In3P2Sb in I4/mmm by LDA => density of states within about 0.2 eV of the Fermi energy 0.537 states/eV per atom
MgCdSeTe in R3m, No. 160, at 3 GPa by PBEsol => calculated E_g^dir 1.043 eV
La₈P₃Se₅ in R3̄m, No. 166 by r2SCAN+rVV10 => energy width ΔE of the hyperbolic window 0.00 eV, average interband ε₂ between 800 and 2500 nm 6.8
SrCF in C2/m, No. 12, -3% (001) biaxial strain by G0W0+BSE => exciton binding energy (lowest direct state) 1.480 eV, lowest bright exciton energy 5.752 eV, RI at 589 nm (incl. excitons) 1.690
SrCuScSe2S in Cmcm, N on S's site by r2SCAN with HSE06 band edges => ε(0/-1) − E_v 0.02 eV, E_c − ε(0/-1) 1.59 eV
BaGa₂SiS₆ in P1, No. 1, p-type transport by r2SCAN+SOC => Seebeck coefficient at 600 K and a carrier concentration of 1e+18 cm⁻³ 768 μV K⁻¹, Seebeck coefficient at 600 K and a carrier concentration of 1e+19 cm⁻³ 570 μV K⁻¹, Seebeck coefficient at 600 K and a carrier concentration of 1e+20 cm⁻³ 372 μV K⁻¹, Seebeck coefficient at 600 K and a carrier concentration of 1e+21 cm⁻³ 175 μV K⁻¹
Fe3Pd in P4/nmm by r2SCAN => density 8.96 g/cc, formation energy with respect to competing phases -9 meV per atom, energy of cohesion 4.59 eV/atom, density of states at the Fermi level 0.57 per eV per atom
MgCd2ZnO4 in Pmm2 by PET-MAD-S 1.6+D3(BJ) (machine-learned potential) => Voigt–Reuss–Hill shear modulus 25.87 GPa, Young's modulus (Voigt–Reuss–Hill average) 72.51 GPa, Voigt-Reuss-Hill Poisson ratio ν_VRH 0.401, v_L (polycrystal) 5.232 km/s, polycrystalline transverse sound velocity 2.124 km/s, Debye temperature from elastic constants 299.2 K
amorphous Si₀.₆₄Mg₀.₁₉La₀.₁₇Ox by r2SCAN (remark: a learned potential made the glass) => per-atom formation energy -3.072 eV/atom
IrGe(001) contact to HfSiO₄(100) by r2SCAN+rVV10 with HSE06 band edges (remark: this method failed a lab check: a barrier's change between two metals on one substrate) => Schottky barrier height for electrons 2.66 eV, Schottky barrier height for holes 4.62 eV
ZnCd₂Al₂S₆ in P1, No. 1, in the ZnCd₂Al₂Se₆ lattice by r2SCAN => frequency of the lowest Γ-point optical mode (negative values denote imaginary frequencies) 52.11 cm^-1, average high-frequency dielectric constant 4.650, n_avg (long-wavelength limit, mean over directions) 2.156
YAgP₂S₆ in P3̄1c, No. 163, conduction electrons by HSE06+SOC => maximum S²σ/τ at 300 K 19 ×10¹⁰ W/(m K² s), maximum S²σ/τ at 600 K 34 ×10¹⁰ W/(m K² s), maximum S²σ/τ at 900 K 44 ×10¹⁰ W/(m K² s)